DFT results

Calculations on GaFeY4 [P-1] with r2SCAN yield a maximum spin moment within an atomic sphere of 2.44 μB.

With r2SCAN, we obtain for alpha-ThSi2-type lanthanum disilicide a N(EF) of 0.44 per eV per atom.

With r2SCAN+U+rVV10, we obtain for FeCdK2Cl6 [P-1] an average net Bader charge per K atom of 0.88 e, an average net Bader charge per Cd atom of 1.24 e, an average net Bader charge per Fe atom of 1.38 e and an average net Bader charge per Cl atom of -0.73 e.

Calculations on GaAsO3 [Pcca] with r2SCAN yield an E_hull of 128 meV atom⁻¹, an E_coh per atom of 4.39 eV atom⁻¹ and a crystallographic density Dx of 5.06 g/cc.